Ti2MnAg2S6 (#162) / r2SCAN+U and PBEsol+U / position of the strongest infrared absorption band: 159 cm⁻¹ / band strength A of the most intense IR absorption: 6581 km/mol / total infrared absorption intensity: 10673 km/mol / largest ωLO among the polar modes: 352 cm⁻¹
ZnMgSe2 (#62) / r2SCAN+rVV10 (remark: without LO-TO splitting) / top zone-centre optical mode: 369 cm⁻¹
VNpSrO6 (#149) / r²SCAN / enthalpy of formation: -3.02 eV atom⁻¹
La2Cu3Zn4Al (P-4m2) / r²SCAN / C11: 108 GPa / C12: 58.4 GPa / C13: 77.2 GPa / C33: 96.4 GPa / C44: 35.1 GPa / C66: 0.4 GPa
InTmBa2Se5 (#36) / HSE06 (remark: 4f levels left out) / theoretical VBM–CBM gap: 2.08 eV
Ga on GaP(110) / r2SCAN with HSE06 band edges (remark: this method failed a lab check: a barrier's change between two contacts on one III–V crystal; this method failed a lab check: a barrier's change between two nitrides or other such compounds on Si or Ge) / n-SBH: 1.44 eV / p-SBH: 0.797 eV
Zn15Pd2Mg2 (#166) / r²SCAN / N(EF): 0.22 per eV per atom
melt-quenched amorphous Ge0.42Te0.31Sb0.27 / r2SCAN+rVV10 (remark: a learned potential made the glass; its conductivities tend to be high) / κ_min (Cahill-Pohl, 300 K): 0.33 W m⁻¹ K⁻¹ / high-temperature k_min from the Cahill model: 0.34 W m⁻¹ K⁻¹ / longitudinal sound velocity: 2.78 km s⁻¹ / transverse elastic wave velocity: 1.54 km s⁻¹
TiCrAsO6 (#163) / r2SCAN+U / Vzz(Cr): -0.113 ×10²¹ V/m² / Cr quadrupolar asymmetry parameter ηQ: 0.08 / absolute value of the nuclear quadrupole coupling constant of chromium: 0.410 MHz / highest ν_NQR(Cr): 0.205 MHz / Vzz(Ti): 3.30 ×10²¹ V/m² / Ti quadrupolar asymmetry parameter ηQ: 0.00
LiVP2O7 (P21) / r2SCAN+U / first-order pressure coefficient of the electronic gap: -7.1 meV/GPa / theoretical band-gap deformation potential dE_g/d ln V: 0.44 eV / theoretical derivative of the smallest direct gap with respect to ln V: 0.60 eV / logarithmic volume derivative of the magnetic moment: 0.10 / B: 62.6 GPa
CuTi3N (#194), fixed Ti3AuN cell / PBEsol (remark: doubtful) / e-ph resistivity at room temperature (I ∥ ab): 115.2 μΩ·cm / 300 K lattice-scattering resistivity along c: 61.28 μΩ·cm / total EPC strength λ: 0.447 / electron mean free path at room temperature: 2.469 nm
AlCu6 (#148) / r²SCAN / R at λ = 450 nm: 55 % / R at λ = 550 nm: 67 % / R at λ = 633 nm: 81 % / R at λ = 650 nm: 83 %
MgO (100) [Fm-3m]/YNiBi (110) [F-43m], coincidence cell 2 / r2SCAN+rVV10 / ideal work of separation: 0.633 J m⁻² / closest atomic contact across the interface: 2.35 Å / dipole potential step across the interface: -1.31 eV
Au3Sr2Ge (#166) / HSE06 / average volume per atom: 23.0 A^3/atom
Pa2BiCs3O9 (#164) / r2SCAN shifted to the HSE06 gap / ordinary refractive index at 589 nm: 2.35 / c-axis refractive index at 589 nm: 2.34
molybdenum(V) oxide (Mo2O5) (#7) / r2SCAN+U / density: 3.66 g/cm^3
K4SiS4 (#137) / r2SCAN+rVV10 / distance to the convex hull: 20 meV atom⁻¹ / cohesive energy: 3.68 eV atom⁻¹ / density: 2.08 g/cm^3
Au2PtSc (#119) / r²SCAN / number of 3d electrons per scandium atom in filled states: 1.9 / barycentre of the filled part of the Sc 3d band referenced to the Fermi energy: -3.13 eV / number of 5d electrons per platinum atom in filled states: 9.1 / barycentre of the filled part of the Pt 5d band referenced to the Fermi energy: -3.24 eV / number of 5d electrons per gold atom in filled states: 9.6 / barycentre of the filled part of the Au 5d band referenced to the Fermi energy: -5.18 eV
SnTiCa2Si2O10 (#2), N(O), on the 2i (0.1, 0.68, 0.87) site / r2SCAN with HSE06 band edges (remark: further charges may be stable) / unpaired electron number in the q = +3 state: 0.00 / unpaired electron number in the q = +2 state: 1 / unpaired electron number in the q = 0 state: 1 / unpaired electron number in the q = -1 state: 0.00
Zn4MnS5 (Cm) / r²SCAN / electron DOS effective mass: 0.48 m_e / CB effective density of states at room temperature: 8.5e+18 cm^-3 / spacing of the two lowest conduction bands in the spin channel of the CBM: 0.16 eV / effective hole mass: 2.9 m_e / density-of-states mass md* for holes: 2.4 m_e / VB effective density of states at room temperature: 9.5e+19 cm^-3
AlFe4Nb (#216) / r²SCAN / C11: 253 GPa / C12: 102 GPa / C44: 112 GPa
C14H16MnN2O6 (#14) / r2SCAN+rVV10 / C46: -1.1 GPa
(310) Bi4Ti4Hf surface (#87), Bi termination above Ti, Bi and Ti / r²SCAN / isotropic surface stress f (tensile positive): 0.3 N/m
In9Zn2Y3 (#71) / r²SCAN / unscreened intraband plasma energy: 3.71 eV / unscreened plasma energy (minimum over polarisation directions): 3.33 eV / lowest plasmon energy ħω_pl: 12.06 eV / plasmonic quality factor −ε1/ε2 at 633 nm: 0.27 / percentage of solar radiation absorbed by an opaque slab: 32 % / T_lum (film thickness 10 nm): 15 %